Simulation summary

ZnGa2SnN4 (I-42m), temperature: 300 by DFT-r2SCAN → maximum directional lattice thermal conductivity at room temperature from the Boltzmann transport equation with r2SCAN 76.48 W m-1 K-1, average lattice thermal conductivity κ_L at room temperature without isotope scattering (Boltzmann transport equation, r2SCAN) 88.14 W m-1 K-1, relative weight of four-phonon processes in the scattering of heat-conducting phonons at room temperature (r2SCAN Boltzmann transport) 4.6 %, MFP below which phonons contribute 50% of κ_lat at room temperature (r²SCAN, BTE) 267.3 nm, BTE-calculated LTC along the a axis at room temperature using r2SCAN 76.48 W m-1 K-1, b-axis lattice thermal conductivity at room temperature from the Boltzmann transport equation with r2SCAN 76.48 W m-1 K-1
sinhalite (MgAlBO4) by DFT-r2SCAN → maximum directional lattice thermal conductivity at room temperature from the Boltzmann transport equation with r2SCAN 23.46 W m-1 K-1